Calculated properties

monoclinic SrZn₂Br₆ (C2/c, #15) | r2SCAN+rVV10 | electric field gradient Vzz at Sr 1.10 ×10²¹ V/m² | Sr quadrupolar asymmetry parameter ηQ 0.53 | absolute value of eQV_zz/h at the strontium nucleus 8.14 MHz | highest pure quadrupole resonance frequency of strontium 1.33 MHz | electric field gradient Vzz at Zn 1.93 ×10²¹ V/m² | Zn quadrupolar asymmetry parameter ηQ 0.49
cubic Fe₂Pt₂O₇ (Fd3̄m, #227) | r2SCAN+U | electric field gradient Vzz at Fe -3.91 ×10²¹ V/m² | Fe quadrupolar asymmetry parameter ηQ 0.05
rhombohedral TlCo₂SnCl₈ (R3̄, #148) | r2SCAN+U+rVV10 | electric field gradient Vzz at Sn -0.73 ×10²¹ V/m² | Sn quadrupolar asymmetry parameter ηQ 0.00
monoclinic TlLuBeF₆ (P2₁/m, #11) | DFT (r2SCAN) | electric field gradient Vzz at Be -0.074 ×10²¹ V/m² | Be quadrupolar asymmetry parameter ηQ 0.76 | absolute value of eQV_zz/h at the beryllium nucleus 0.094 MHz | highest pure quadrupole resonance frequency of beryllium 0.051 MHz
NH2TeF5 (P21) | r2SCAN+rVV10 | electric field gradient Vzz at N -8.90 ×10²¹ V/m² | N quadrupolar asymmetry parameter ηQ 0.53 | absolute value of eQV_zz/h at the nitrogen nucleus 4.40 MHz | highest pure quadrupole resonance frequency of nitrogen 3.88 MHz | electric field gradient Vzz at Te -23.2 ×10²¹ V/m² | Te quadrupolar asymmetry parameter ηQ 0.27
tetragonal SrScGa₂ (P4/mmm, #123) | DFT (r2SCAN) | electric field gradient Vzz at Sr -4.66 ×10²¹ V/m² | Sr quadrupolar asymmetry parameter ηQ 0.00 | absolute value of eQV_zz/h at the strontium nucleus 34.4 MHz | highest pure quadrupole resonance frequency of strontium 5.73 MHz | electric field gradient Vzz at Sc 3.49 ×10²¹ V/m² | Sc quadrupolar asymmetry parameter ηQ 0.00
monoclinic V₃GaAl (C2/m, #12) | DFT (r2SCAN) | electric field gradient Vzz at Ga 5.97 ×10²¹ V/m² | Ga quadrupolar asymmetry parameter ηQ 0.64 | absolute value of eQV_zz/h at the gallium nucleus 24.7 MHz | highest pure quadrupole resonance frequency of gallium 13.2 MHz | electric field gradient Vzz at Al -1.86 ×10²¹ V/m² | Al quadrupolar asymmetry parameter ηQ 0.02
tetragonal CaNi₄P₃ (P4/mmm, #123) | DFT (r2SCAN) | electric field gradient Vzz at Ca -0.33 ×10²¹ V/m² | Ca quadrupolar asymmetry parameter ηQ 0.00 | absolute value of eQV_zz/h at the calcium nucleus 0.325 MHz | highest pure quadrupole resonance frequency of calcium 0.070 MHz | electric field gradient Vzz at Ni -2.58 ×10²¹ V/m² | Ni quadrupolar asymmetry parameter ηQ 0.83
orthorhombic Bi₃AsS₆ (Cmc2₁, #36) | r2SCAN+rVV10 | electric field gradient Vzz at As -12.4 ×10²¹ V/m² | As quadrupolar asymmetry parameter ηQ 0.42 | absolute value of eQV_zz/h at the arsenic nucleus 93.3 MHz | highest pure quadrupole resonance frequency of arsenic 48.0 MHz
Y2Fe2B2C (C2/m) | DFT (r2SCAN) | electric field gradient Vzz at Y -3.12 ×10²¹ V/m² | Y quadrupolar asymmetry parameter ηQ 0.42 | electric field gradient Vzz at Fe 1.95 ×10²¹ V/m² | Fe quadrupolar asymmetry parameter ηQ 0.74 | electric field gradient Vzz at B 1.11 ×10²¹ V/m² | B quadrupolar asymmetry parameter ηQ 0.96
monoclinic Tl₃Mn₂PaS₆ (C2/m, #12) | DFT (r2SCAN) | electric field gradient Vzz at Mn 0.70 ×10²¹ V/m² | Mn quadrupolar asymmetry parameter ηQ 0.12 | absolute value of eQV_zz/h at the manganese nucleus 5.58 MHz | highest pure quadrupole resonance frequency of manganese 1.67 MHz
tetragonal Ba₂InGa (P4/mmm, #123) | DFT (r2SCAN) | electric field gradient Vzz at Ga 0.01 ×10²¹ V/m²
Cu3Au-type TiZn₃ | DFT (r2SCAN) | electric field gradient Vzz at Ti 0.00 ×10²¹ V/m² | electric field gradient Vzz at Zn 4.19 ×10²¹ V/m² | Zn quadrupolar asymmetry parameter ηQ 0.00 | absolute value of eQV_zz/h at the zinc nucleus 12.4 MHz | highest pure quadrupole resonance frequency of zinc 3.71 MHz
triclinic Pd₁₃Al₂ (P1̄, #2) | DFT (r2SCAN) | electric field gradient Vzz at Al -0.65 ×10²¹ V/m² | Al quadrupolar asymmetry parameter ηQ 0.47 | absolute value of eQV_zz/h at the aluminum nucleus 2.31 MHz | highest pure quadrupole resonance frequency of aluminum 0.666 MHz
TbFe2Si2 (I4/mmm) | DFT (r2SCAN) | electric field gradient Vzz at Fe -1.06 ×10²¹ V/m² | Fe quadrupolar asymmetry parameter ηQ 0.00 | electric field gradient Vzz at Si 1.56 ×10²¹ V/m² | Si quadrupolar asymmetry parameter ηQ 0.00
triclinic HfZr₃Nb (P1̄, #2) | DFT (r2SCAN) | electric field gradient Vzz at Hf 7.20 ×10²¹ V/m² | Hf quadrupolar asymmetry parameter ηQ 0.36 | absolute value of eQV_zz/h at the hafnium nucleus 586 MHz | highest pure quadrupole resonance frequency of hafnium 124 MHz | electric field gradient Vzz at Nb 4.83 ×10²¹ V/m² | Nb quadrupolar asymmetry parameter ηQ 0.76